Simulation summary

r2SCAN gives Cd2SnSSe2 [P3m1] a formation energy of -0.54 eV per atom.